DFT results

| formula | space group | method | result |
|---|---|---|---|
| orthorhombic MoPtGa | Cmmm | SevenNet-l3i5 (machine-learned potential) | cell volume 182.7 Å³; number of formula units Z 4 |
| hexagonal VMn3Al2C2 | P6_3/mmc | r²SCAN | unit-cell volume (32 atoms) 369.0 Å³ |
| hexagonal YBiIn2O6 | P-6m2 | r²SCAN | unit cell volume 294.6 Å³; number of formula units Z 2; volume per atom 14.73 Å³ |
| trigonal GaYN2 | P3m1 | MACE-MPA-0 (machine-learned potential) | volume of the unit cell 61.36 Å³; number of atoms in the cell 4 |
| orthorhombic KSn3As3 | Pnma | r2SCAN+rVV10 | unit cell volume 811.2 Å³; number of atoms in the cell 28; volume per atom 28.97 Å³ |
| Sr3MgGeP4 | P21/c | r²SCAN | cell volume 1872 Å³; number of formula units Z 8 |
| cubic ordered Mg0.75Cd0.25O | Pm-3m | MACE-MPA-0 (machine-learned potential) | unit cell volume (8 atoms) 87.64 Å³ |
| Ruddlesden–Popper Sr4Cr3O10 | - | r²SCAN | unit cell volume 402.2 Å³; number of formula units Z 2 |
| orthorhombic Ti3Mo | Immm | GGA-PBEsol | cell volume (8 atoms) 128.5 Å³ |
| Y4Se5 | I4/m | r²SCAN | cell volume V 470.7 Å³; number of formula units Z 2 |
| PbV2O6 | C2/m | GGA-PBEsol | unit cell volume 282.1 Å³; number of formula units Z 2 |
| tetragonal Sn2Ge2TeO | P4mm | MACE-MPA-0 (machine-learned potential) | unit-cell volume 141.6 Å³; number of formula units Z 1 |
| trigonal In2Hf2Ta2N3 | P-3m1 | r²SCAN | unit cell volume 131.0 Å³; number of atoms in the cell 9; volume per atom 14.56 Å³ |
| monoclinic Ag3GaP2O8 | C2/m | MACE-MPA-0 (machine-learned potential) | cell volume V (28 atoms) 350.7 Å³ |
| rhombohedral LiAgBrI | R3m | PBE+D3(BJ) | unit cell volume (hexagonal axes, Z = 3) 296.2 Å³ |
| monoclinic W3HfSi5 | Cm | r²SCAN | conventional cell volume 266.8 Å³; number of atoms in the cell 18 |
| KMoO3 | Pm-3m | r2SCAN+U | cell volume (Z = 1) 61.05 Å³ |
| zinc-blende HgSe | F-43m | r2SCAN+D3(BJ)-ATM | unit cell volume 233.5 Å³; number of atoms in the cell 8 |
| MnSnS4 | P2/m | DFT-LDA | unit cell volume 110.4 Å³; number of formula units Z 1 |
| monoclinic V3RuCN | C2 | GGA-PBEsol | conventional cell volume (12 atoms) 125.8 Å³ |
| cubic TiH | Fm-3m | r²SCAN | volume of the unit cell (Z = 32) 637.4 Å³ |
| rhombohedral TaW6 | R-3 | PET-MAD-S 1.6 (machine-learned potential) | cell volume V (hexagonal axes) 340.1 Å³; number of atoms in the cell 21 |
| tetragonal Rh4NiAu | P4/mmm | HSE | unit cell volume 82.29 Å³; number of formula units Z 1; volume per atom 13.72 Å³ |
| L12 Pt3In | Pm-3m | r²SCAN | unit cell volume 64.68 Å³; number of atoms in the cell 4 |